{"compound": "monoclinic Ca8Te3SeCl8", "space_group": "C2/m", "method": "SevenNet-0 (machine-learned potential)", "remark": "without LO-TO splitting", "highest phonon wavenumber at q = 0 (without LO–TO splitting) [1/cm]": 279}
{"compound": "monoclinic RuTlNaCl6", "space_group": "C2", "method": "r²SCAN+rVV10", "volume per atom [Å3/atom]": 26.6}
{"compound": "Ca9Mn2N8", "space_group": "Cm", "method": "r2SCAN meta-GGA", "K0 [GPa]": 62}
{"compound": "tetragonal FeRaCl4", "space_group": "I4122", "method": "HSE06 hybrid DFT", "max. abs. magnetic moment per Fe atom (within atomic spheres) [μ_B]": 3.51}
{"compound": "orthorhombic Ca4As3", "space_group": "Pbam", "system": "tin incorporated on the arsenic sublattice (Sn_As), Wyckoff position 4f (0, 0.5, 0.12)", "method": "r²SCAN+rVV10 with HSE06 band edges", "remark": "further charges may be stable", "unpaired electron count at charge 0": 1, "unpaired electron count at charge -1": 0.00}
{"compound": "tetragonal AlLiPo2", "space_group": "I-42d", "method": "r²SCAN shifted to the HSE06 gap + spin-orbit coupling", "calculated optical absorption onset relative to Eg [eV]": 0.12, "E_onset (direct absorption, α = 10/μm) [eV]": 2.30, "α_direct at λ = 589 nm [per μm]": 5.6, "η_max of an ideal 0.5 μm thick solar cell (direct transitions only) [%]": 29.2}
{"compound": "monoclinic Ba2CdB2O6", "space_group": "C2/m", "method": "r2SCAN meta-GGA", "hole effective mass along [010] [m₀]": 0.74, "hole eff. mass (2° from a) [m₀]": 4.7, "hole effective mass at 2° from the normal to the ab plane [m₀]": 8.7}
{"compound": "tetragonal NiNd2O4", "space_group": "I4/mmm", "method": "r²SCAN+U shifted to the HSE06 gap", "remark": "4f levels left out", "calculated optical absorption onset relative to Eg [eV]": 1.81, "E_onset (direct absorption, α = 10/μm) [eV]": 5.26, "α_direct at λ = 589 nm [per μm]": 0.00, "η_max of an ideal 0.5 μm thick solar cell (direct transitions only) [%]": 0.1}
{"compound": "tetragonal BiGa4Sb2Te", "space_group": "I-42m", "method": "r²SCAN+rVV10", "volume per atom [Å3/atom]": 30.6}
{"compound": "orthorhombic MnNi3Fe4", "space_group": "Pmmm", "method": "HISS", "remark": "doubtful: it relaxed to a cell whose proportions differ from the given one's by over 8%", "near-Fermi-level density of states (DOS, window half-width ≈ 0.2 eV) [states/eV per atom]": 0.265, "degree of spin polarisation around EF [%]": -19.68, "maximum site-projected spin moment [μ_B]": 4.124}
{"compound": "monoclinic AlIn3N4", "space_group": "Cm", "method": "r2SCAN meta-GGA", "stiffness matrix element C46 [GPa]": -3.0}
{"compound": "C8H5F3O2", "space_group": "P21/c", "method": "r²SCAN+rVV10", "hull distance [meV/atom]": 226, "cohesive energy per atom [eV/atom]": 5.18, "density ρ [g/cc]": 1.80}
{"compound": "double perovskite Ba2YSbO6", "space_group": "Fm-3m", "method": "TPSS", "E_f [eV/atom]": -2.80}
{"compound": "CSe2", "space_group": "Cmce", "system": "at 4 GPa", "method": "evGW0@r²SCAN", "calculated Eg (direct) [eV]": 2.696}
{"compound": "monoclinic Bi2BaB4O10", "space_group": "P21/c", "system": "bismuth-on-barium antisite defect (Bi_Ba)", "method": "r²SCAN with HSE06 band edges", "remark": "further charges may be stable", "unpaired electron count at charge +1": 0.00, "unpaired electron count at charge 0": 1}
{"compound": "LaPd2As2", "space_group": "P4/nmm", "method": "r2SCAN meta-GGA", "CIE 1976 lightness": 72, "colour parameter a*": -1, "CIELAB yellow-blue coordinate b*": -2, "C*": 2}